Computed values

| crystal | space group | method | hole effective mass (harmonic mean over directions) [m0] | Voigt–Reuss–Hill shear modulus [GPa] | Young's modulus E in the Hill approximation [GPa] | c11 [GPa] | c12 [GPa] |
|---|---|---|---|---|---|---|---|
| HgCd3SeTe3 | P3m1, No. 156 | DFT (r2SCAN) | 0.134 | 13.95 | 37.73 | 62.39 | 35.70 |